Within r²SCAN+rVV10 and r²SCAN, ordered Hf<sub>0.5</sub>Zr<sub>0.5</sub>S<sub>3</sub> (Pm) is found to have a largest longitudinal e of 0.02 C/m², a largest longitudinal d of 0.5 pC/N, a largest shear d of 0.7 pC/N, a size of hydrostatic d of 0.4 pC/N, a largest longitudinal g of 9.4 mV m/N and a largest thickness coupling k2 of 0.0 %. Within r2SCAN, Sr2Ag3GaSn4 (P-4m2) is found to have a states at Fermi level with spin-orbit coupling of 0.26 per eV per atom.